Calculated properties

r2SCAN shifted to the HSE06 gap gives RaPtO$_{3}$ [P6$_{3}$mc, hexagonal] a long-wavelength refractive index of 2.17, an electronic part of the relative permittivity (ε$_{el}$) of 4.71, a real refractive index (589 nm) of 2.23, a long-wavelength Δn of 0.265, a Δn at 589 nm of 0.292 and a V-number of 25. r2SCAN meta-GGA gives Nb$_{4}$AlSb$_{2}$ [I4/mcm, tetragonal] a Nb 4d orbital occupancy per atom of 4.4, a band center ε_4d − E$_{F}$ of occupied Nb states of -2.17 eV, an Al 3p orbital occupancy per atom of 2.1, a band center ε_3p − E$_{F}$ of occupied Al states of -3.26 eV, a Sb 5s orbital occupancy per atom of 1.5 and a band center ε_5s − E$_{F}$ of occupied Sb states of -10.06 eV.